Computed values

[HSE06] tetragonal CoNi2Ru (I4/mmm, tetragonal): cell volume (Z = 4) = 176.4 Å³
[r2SCAN] tetragonal Hf2GaSb3 (P-4m2, tetragonal): volume of the unit cell (Z = 1) = 132.8 Å³
[r2SCAN+rVV10] orthorhombic SrThBr6 (Pmma, orthorhombic): unit-cell volume = 476.5 Å³, number of atoms in the cell = 16
[PBEsol] cubic PtCu (P2_13, cubic): volume of the conventional unit cell = 108.5 Å³, number of atoms in the cell = 8
[r2SCAN+rVV10] trigonal Mg3Ge2O5(OH)4 (P31m, trigonal): unit cell volume (Z = 1) = 186.8 Å³, volume per atom = 10.38 Å³
[PBEsol] Ir2NiAg3 (C2/m): unit cell volume (12 atoms) = 175.3 Å³
[r2SCAN] tetragonal HgBeTe2 (I-42d, tetragonal): volume of the unit cell (Z = 4) = 450.7 Å³
[r2SCAN+U+rVV10] NaNi3O6 (C2/m): unit cell volume (Z = 2) = 225.0 Å³, volume per atom = 11.25 Å³
[r2SCAN] SrRu2Ge2 (I4/mmm): conventional cell volume = 192.9 Å³, number of atoms in the cell = 10, volume per atom = 19.29 Å³
[r2SCAN+rVV10] tetragonal Co2Mo2Si3Ge (P4mm, tetragonal): conventional cell volume = 99.23 Å³, number of atoms in the cell = 8, volume per atom = 12.40 Å³
[Stillinger-Weber (force field)] Hg3Zn3S5Se (P3m1): unit cell volume (Z = 1) = 273.4 Å³
[r2SCAN] hexagonal Zr4NiGaN2 (P-6m2, hexagonal): unit cell volume (8 atoms) = 123.8 Å³